First-principles data

Sr3Bi2O [Cmcm] by Meep, on r2SCAN → extinction ratio of the wire-grid polariser at a wavelength of 193 nm 10.9 dB, optical transmission through the wire-grid polarizer (WGP) at 193 nm 23 %